DFT results

With r2SCAN meta-GGA, we obtain for MgZnSe2 in Pmn21 (remark: signs depend on the cell's orientation) a second-harmonic coefficient (d31) of -10.8 pm/V, a second-harmonic coefficient (d32) of 9.33 pm/V and a second-harmonic coefficient (d33) of -0.49 pm/V.

Calculations on BaGa2GeSe6 in P1, No. 1 with r2SCAN meta-GGA (remark: signs depend on the cell's orientation) yield a second-harmonic coefficient (d11) of 35.9 pm/V, a second-harmonic coefficient (d22) of 24.4 pm/V, a second-harmonic coefficient (d23) of -23.0 pm/V, a second-harmonic coefficient (d16) of 21.1 pm/V, a second-harmonic coefficient (d12) of -14.8 pm/V and a second-harmonic coefficient (d32) of 11.6 pm/V.

Calculations on K2ReH9 in P-62m, No. 189 with r2SCAN meta-GGA (remark: signs depend on the cell's orientation) yield a second-harmonic coefficient (d11) of -0.06 pm/V.

With r2SCAN meta-GGA, we obtain for RhPS in P213 (remark: signs depend on the cell's orientation) a second-harmonic coefficient (d14) of -4.63 pm/V.

Calculations on defect chalcopyrite HgGa2Se4 in I-4 with r2SCAN meta-GGA (remark: signs depend on the cell's orientation) yield a second-harmonic coefficient (d14) of 52.4 pm/V and a second-harmonic coefficient (d31) of -11.3 pm/V.

Calculations on hexagonal BaI2 with r2SCAN meta-GGA (remark: signs depend on the cell's orientation) yield a second-harmonic coefficient (d11) of -1.18 pm/V.

Calculations on Sr2TaN3 in Cmc2_1, No. 36 with r2SCAN meta-GGA (remark: signs depend on the cell's orientation) yield a second-harmonic coefficient (d33) of -11.1 pm/V, a second-harmonic coefficient (d32) of 5.12 pm/V and a second-harmonic coefficient (d31) of 2.04 pm/V.

Calculations on Pb3ZrTi2O9 in Pmm2 with r2SCAN meta-GGA (remark: signs depend on the cell's orientation) yield a second-harmonic coefficient (d31) of 15.1 pm/V, a second-harmonic coefficient (d32) of 13.7 pm/V and a second-harmonic coefficient (d33) of -1.11 pm/V.

With r2SCAN meta-GGA, we obtain for Ba5In4Te4S7 in Imm2, No. 44 (remark: signs depend on the cell's orientation) a second-harmonic coefficient (d33) of -10.4 pm/V, a second-harmonic coefficient (d32) of 7.88 pm/V and a second-harmonic coefficient (d31) of 0.61 pm/V.

With r2SCAN meta-GGA, we obtain for NaBrO3 in P2_13, No. 198 (remark: signs depend on the cell's orientation) a second-harmonic coefficient (d14) of 0.43 pm/V.

Calculations on GaSeS in P1 with r2SCAN meta-GGA (remark: signs depend on the cell's orientation) yield a second-harmonic coefficient (d14) of -23.7 pm/V, a second-harmonic coefficient (d16) of 18.0 pm/V, a second-harmonic coefficient (d13) of 15.6 pm/V and a second-harmonic coefficient (d33) of 1.72 pm/V.

With r2SCAN meta-GGA, we obtain for Ba2S3 in I4_1md, No. 109 (remark: signs depend on the cell's orientation) a second-harmonic coefficient (d33) of 22.4 pm/V and a second-harmonic coefficient (d31) of 2.19 pm/V.